1. trigonal CdF9Ni2Tl3 (P-3m1, No. 164): r²SCAN+U effective mass of electrons in the (001) plane 0.72 m₀, c-axis electron effective mass 0.69 m₀
2. ferroelectric orthorhombic O2Zr, oxygen-site vacancy, position 4a, x/a = 0.13, y/b = 0.43, z/c = 0.36: r²SCAN with HSE06 band edges (remark: further charges may be stable) ZPL energy for hole capture by the +1 charge state 3.60 eV, relaxation energy for hole capture in charge state +1 0.95 eV, average vibrational quantum for hole capture by a center of charge +1 53 meV, HR factor S, lower limit (h⁺ capture, charge state +1) 17.9, classical barrier for nonradiative hole capture in charge state +1 1.83 eV, Eem (radiative h⁺ capture, initial charge +1) 2.64 eV
3. monoclinic Er2K3Se6Y (C2/m, No. 12): r²SCAN+rVV10 volume 28.1 Å³/atom
4. Hf3TiO8 (I-42m), Ti on Hf's site, site 4d at 0 0.5 0.25: HSE06 (+3/+2) triple donor level above the valence band 0.70 eV, (+3/+2) triple donor level below the conduction band 4.46 eV, (+2/0) transition level above the valence band 0.97 eV, (+2/0) transition level below the conduction band 4.18 eV, (0/-1) acceptor level above the valence band 3.89 eV, (0/-1) acceptor level below the conduction band 1.27 eV